Computed values

P6/mmm YSi2(10-10) covered by Fm-3m NiSi2(110) by r2SCAN+rVV10 -> ideal work of separation (W_sep) 1.51 J m⁻², minimum interfacial distance 2.22 Å, Φ(NiSi2) − Φ(YSi2) 0.0397 eV
HfSiTe4(010) slab (Cmc2_1), top layer Te, then Te and Te by r2SCAN+rVV10 -> energy per unit area to cleave the crystal 24.1 meV/Å², tensile surface stress τ averaged over in-plane directions 0.1 N/m
Ba3Sr7In4 (C2/m) by r²SCAN -> interstitial electron count per f.u. 0.33
Mn9Ta2Sc (R-3m) by r²SCAN -> DOS at EF with SOC 0.64 per eV per atom, cohesive energy including spin-orbit coupling 4.02 eV/atom